PtUGe (Pnma) was studied in DFT (r2SCAN), where its electrons per atom (filled shells, Ge 4s) equals 1.3, its band centre from the Fermi level (filled shells, Ge 4s) equals -9.13 eV, its electrons per atom (filled shells, Ge 4p) equals 2.8 and its band centre from the Fermi level (filled shells, Ge 4p) equals -3.31 eV.